[MACE-MPA-0 (machine-learned potential)] In2AsO5 [P-1]: unit cell volume (Z = 2) = 222.7 Å³
[DFT-r2SCAN] Ti3Zn2O [P4132]: unit-cell volume (24 atoms) = 315.6 Å³
[DFT-PBE] Co3NiSi4 [R3]: unit cell volume (hexagonal axes, 24 atoms) = 263.8 Å³
[DFT-PBEsol] Ti2AlC MAX phase [P63/mmc]: cell volume (Z = 2) = 108.9 Å³
[DFT (LDA)] Cs2Zn3N2S [P6/mmm]: volume of the unit cell = 217.2 Å³, number of atoms in the cell = 8, volume per atom = 27.15 Å³
[r2SCAN+rVV10] AgCrSe2 [R3m]: unit-cell volume (hexagonal axes, 12 atoms) = 250.0 Å³
[r2SCAN+U] Cs3NiO2(O2)2 [P-1]: unit cell volume = 483.8 Å³, number of formula units Z = 2
[DFT-HSE06] Gd3YSc4O12 [Pm]: unit cell volume = 248.4 Å³, number of atoms in the cell = 20, volume per atom = 12.42 Å³